Calculated properties

Ti2Rh2SbAs (Pm), interstitial H, in the growth that favours it most by r2SCAN with HSE06 band edges => defect formation energy at the valence band maximum (q = +1) 1.04 eV, defect formation energy at the valence band maximum (q = -1) 2.90 eV
Bi2TeS2 (R3m), interstitial Te, in the growth that favours it most by r2SCAN+rVV10 with HSE06 band edges (remark: further charges may be stable) => defect formation energy at the valence band maximum (q = -2) 4.68 eV
As₂SeS₂ (P2₁/c), N(Se) center, Δμ at the growth limit of lowest defect ΔH_f by r2SCAN+rVV10 with HSE06 band edges => defect formation energy at the valence band maximum (q = +1) 3.00 eV, defect formation energy at the valence band maximum (q = 0) 3.22 eV, defect formation energy at the valence band maximum (q = -1) 3.83 eV
Ca₂Bi₂Se₅ (P3̄m1), Bi(Se) center, 2d (1/3, 2/3, z) with z = 0.41, growth limit where the defect's ΔH_f is lowest by r2SCAN+rVV10 with HSE06 band edges (remark: further charges may be stable) => defect formation energy at the valence band maximum (q = +3) -0.65 eV, defect formation energy at the valence band maximum (q = +2) 0.26 eV, defect formation energy at the valence band maximum (q = +1) 0.47 eV, defect formation energy at the valence band maximum (q = 0) 1.13 eV, defect formation energy at the valence band maximum (q = -1) 1.38 eV
CuAuIn₂S₄ (Fmm2), In(Cu) center, Δμ at the growth limit of lowest defect ΔH_f by r2SCAN with HSE06 band edges (remark: further charges may be stable) => defect formation energy at the valence band maximum (q = +2) -1.09 eV, defect formation energy at the valence band maximum (q = +1) 0.56 eV, defect formation energy at the valence band maximum (q = 0) 2.26 eV
3R beta-CuSCN (R3m), interstitial S, in equilibrium with the phases into which the crystal would decompose by r2SCAN with HSE06 band edges => defect formation energy at the valence band maximum (q = 0) 1.82 eV, defect formation energy at the valence band maximum (q = -1) 3.06 eV, defect formation energy at the valence band maximum (q = -2) 5.18 eV
Mg₂HgZnSe₄ (I4̄2m), Al(Zn) center, Δμ at the growth limit of lowest defect ΔH_f by r2SCAN+rVV10 with HSE06 band edges => defect formation energy at the valence band maximum (q = +1) -1.36 eV, defect formation energy at the valence band maximum (q = 0) 0.76 eV, defect formation energy at the valence band maximum (q = -1) 3.50 eV
In₂AsP (I4̄2d), Ho(In) center, Δμ at the growth limit of lowest defect ΔH_f by r2SCAN+rVV10 with HSE06 band edges => defect formation energy at the valence band maximum (q = 0) 1.69 eV
BaTi4O9 (Pmmn), C on O's site, site 2b at 0.25 0.75 0.16, in the growth that favours it most by r2SCAN with HSE06 band edges (remark: further charges may be stable) => defect formation energy at the valence band maximum (q = -2) 10.56 eV
Ag₂BeSnSe₄ (I4̄2m), Al(Be) center, Δμ at the growth limit of lowest defect ΔH_f by r2SCAN+rVV10 with HSE06 band edges (remark: further charges may be stable) => defect formation energy at the valence band maximum (q = +1) -0.21 eV
Rb₄Mg₃H₁₀ (Cmce), Mgᵢ center, in equilibrium with the host's decomposition products by r2SCAN with HSE06 band edges (remark: further charges may be stable) => defect formation energy at the valence band maximum (q = +2) -2.99 eV, defect formation energy at the valence band maximum (q = +1) 0.01 eV, defect formation energy at the valence band maximum (q = 0) 3.05 eV
YB₃O₆ (yttrium metaborate) (Ibam), F(O) center, 8j position, fractional coordinates 0.07, 0.16, 0, at the defect's most favourable allowed chemical potentials by r2SCAN with HSE06 band edges => defect formation energy at the valence band maximum (q = +1) -2.47 eV, defect formation energy at the valence band maximum (q = 0) 2.55 eV, defect formation energy at the valence band maximum (q = -1) 6.67 eV
Y₂S₃ (yttrium(III) sulfide) (Pnma), Vac(Y) center, 4c site (0.19, 0.25, 0.5), most favorable growth conditions for this defect by r2SCAN with HSE06 band edges (remark: further charges may be stable) => defect formation energy at the valence band maximum (q = +1) 1.34 eV, defect formation energy at the valence band maximum (q = -1) 3.28 eV, defect formation energy at the valence band maximum (q = -3) 5.02 eV
Ag2CuPS4 (I-4), S vacancy, in the growth that favours it most by r2SCAN with HSE06 band edges (remark: further charges may be stable) => defect formation energy at the valence band maximum (q = +2) 1.38 eV, defect formation energy at the valence band maximum (q = 0) 1.20 eV
C₁₄H₁₃N₅O₅ (P1̄), Vac(H) center, chemical potentials from equilibrium with the compound's decomposition products, position 2i, (x, y, z) = (0.32, 0.48, 0.48) by r2SCAN+rVV10 with HSE06 band edges (remark: further charges may be stable) => defect formation energy at the valence band maximum (q = +1) 0.07 eV, defect formation energy at the valence band maximum (q = 0) 0.92 eV
AgZn₃InS₅ (P1), Vac(In) center, 1a (0.5, 0.74, 0.2), allowed μ_i giving the lowest defect ΔH_f by r2SCAN with HSE06 band edges (remark: further charges may be stable) => defect formation energy at the valence band maximum (q = +3) 1.98 eV, defect formation energy at the valence band maximum (q = +2) 1.49 eV, defect formation energy at the valence band maximum (q = +1) 1.63 eV, defect formation energy at the valence band maximum (q = 0) 2.60 eV, defect formation energy at the valence band maximum (q = -1) 3.40 eV, defect formation energy at the valence band maximum (q = -2) 4.87 eV
baddeleyite-type tantalum oxynitride, Ni(Ta) center, Δμ at the growth limit of lowest defect ΔH_f by r2SCAN with HSE06 band edges (remark: further charges may be stable) => defect formation energy at the valence band maximum (q = -3) 11.46 eV
Cd₂Sn₂SbP₃ (C2), Vac(P) center, Wyckoff site 2b, x = 0, y = 0.77, z = 0.5, growth conditions minimizing the defect formation energy by r2SCAN+rVV10 with HSE06 band edges (remark: further charges may be stable) => defect formation energy at the valence band maximum (q = 0) 1.06 eV, defect formation energy at the valence band maximum (q = -1) 1.15 eV
Sc₄C₃ (I4̄3d), Zn(Sc) center, Δμ at the growth limit of lowest defect ΔH_f by r2SCAN with HSE06 band edges => defect formation energy at the valence band maximum (q = 0) 1.95 eV, defect formation energy at the valence band maximum (q = -1) 1.95 eV
2H-YCuO2 (P63/mmc), interstitial H, in the growth that favours it most by r2SCAN with HSE06 band edges => defect formation energy at the valence band maximum (q = +1) 0.40 eV, defect formation energy at the valence band maximum (q = -1) 3.90 eV
Ir₂S₃ (iridium(III) sulfide) (Pbcn), As(S) center, Wyckoff 8d, x = 0.15, y = 0.11, z = 0.39, optimal growth conditions for forming this defect by r2SCAN with HSE06 band edges => defect formation energy at the valence band maximum (q = 0) 1.94 eV, defect formation energy at the valence band maximum (q = -1) 1.98 eV
alpha-copper(I) tetrachloroaluminate, Al(Cu) center, Δμ at the growth limit of lowest defect ΔH_f by r2SCAN with HSE06 band edges (remark: further charges may be stable) => defect formation energy at the valence band maximum (q = +2) 1.10 eV, defect formation energy at the valence band maximum (q = +1) 2.79 eV, defect formation energy at the valence band maximum (q = 0) 4.51 eV
GeAsSe (C2/m), P(Se) center, Δμ at the growth limit of lowest defect ΔH_f by r2SCAN+rVV10 with HSE06 band edges => defect formation energy at the valence band maximum (q = +1) 1.19 eV, defect formation energy at the valence band maximum (q = 0) 0.85 eV, defect formation energy at the valence band maximum (q = -1) 1.69 eV
Lu2SiO5 (P21/c), O vacancy, site 4e at 0.4 0.7 0.5, in the growth that favours it most by r2SCAN with HSE06 band edges (remark: further charges may be stable) => defect formation energy at the valence band maximum (q = +2) -5.44 eV, defect formation energy at the valence band maximum (q = +1) -1.60 eV, defect formation energy at the valence band maximum (q = 0) 1.35 eV